Mg3ZnSe2Te2 (No. 160) by r2SCAN meta-GGA -> cell volume V (hexagonal axes) 687.8 Å³, number of formula units Z 3, volume per atom 28.66 Å³
trigonal Te by PBE+D3(BJ) -> unit cell volume 98.14 Å³, number of atoms in the cell 3, volume per atom 32.71 Å³
TiSi (No. 65) by revPBE -> volume of the unit cell 59.62 Å³, number of atoms in the cell 4, volume per atom 14.91 Å³
BaPd2Zn (R-3m) by BEEF-vdW -> unit cell volume (hexagonal axes, Z = 3) 293.2 Å³
Th2NBiO (P3m1) by DFT-LDA -> conventional cell volume 105.8 Å³, number of formula units Z 1
Sr2Zn2GeSn (No. 187) by r2SCAN meta-GGA -> cell volume (6 atoms) 158.4 Å³, volume per atom 26.41 Å³
Cs2O (No. 227) by DFT (PBE) -> volume of the unit cell (48 atoms) 1763 Å³
CaLuZn (No. 107) by rMS-RPBEl -> cell volume (Z = 2) 165.3 Å³, volume per atom 27.56 Å³